Simulation summary

We ran PBEsol on HSE06 bands + SOC on tetragonal ordered AlP0.5As0.5 (P-4m2, no. 115) (under biaxial strain of -1% in the (001) plane) (remark: doubtful) and found that its 300 K average hole mobility in the plane of the applied strain is 227.8 cm² V⁻¹ s⁻¹ and its hole mobility μ⊥ at 300 K (perpendicular to the strain plane) is 170.7 cm² V⁻¹ s⁻¹.